Simulation summary

LiCuIn2S4 (I-4) by AMSET (r2SCAN's bands fitted to HSE06's, with spin-orbit coupling) -> Seebeck coefficient calculated with AMSET at 300 K and a hole concentration of 10¹⁹ cm⁻³ 437 μV/K, intrinsic hole–polar-phonon scattering rate at 300 K 69.7 per ps